First-principles data

Crystal  Symmetry  Method  K_0 [GPa]  observed
Nb2Be17  R-3m, rhombohedral  r²SCAN  144  bulk modulus 141 GPa (hR19)